DFT results

Cu12Si3S8 (Fm-3m), (100) surface by r²SCAN => surface formation energy 0.28 J/m^2
orthorhombic Ba3Al2GeSi(1 0 0) surface (Imm2, no. 44), 10.7 Å thick by LDA => calculated band gap Eg 0.00 eV
cubic Pd (Fm-3m, no. 225) by GGA-PBEsol => elastic constant C44 78.93 GPa, polycrystalline Poisson's ratio ν (Hill average) 0.379, longitudinal wave speed cL in a polycrystal 4.814 km s⁻¹, transverse wave speed cT in a polycrystalline solid 2.127 km s⁻¹, θD from the mean sound velocity 292.5 K; vs expt.: C44 71.2 GPa (0 K, adiabatic), Poisson's ratio 0.394 (fcc, 298 K, annealed), longitudinal speed of sound 4540 m/s (fcc, 293 K), transverse speed of sound 1900 m/s (fcc), Debye temperature 271 K (calorimetric)
monoclinic Li2InRhO4 (P2/m, no. 10) by r²SCAN shifted to the HSE06 gap => photon energy at which the direct absorption coefficient reaches 1 μm⁻¹ 3.78 eV, calculated absorption edge offset above Eg 0.57 eV, photon energy at which the direct absorption coefficient reaches 10 μm⁻¹ 4.15 eV, direct optical absorption coefficient α at λ = 589 nm 0.00 per μm, ideal PCE at 0.5 μm absorber thickness (direct transitions only) 0.4 %